Simulation summary

compound & symmetry & theory & result \\
\hline
Sc16Ge15MoO56 & C2/m & DFT-r2SCAN & volume of the unit cell 1788 Å³; number of formula units Z 2 \\
trigonal Sn4S3SeTe4 & No. 156 & DFT (LDA) & unit cell volume (12 atoms) 305.2 Å³ \\
rhombohedral hafnium tantalum nitride (HfTaN3) & No. 148 & HSE06+D3 & volume of the conventional unit cell (hexagonal axes) 351.9 Å³; number of formula units Z 6; volume per atom 11.73 Å³ \\
tetragonal lanthanum nickel palladium silicide (La2Ni4PdSi3) & No. 115 & DFT-PBEsol & unit cell volume (10 atoms) 160.1 Å³ \\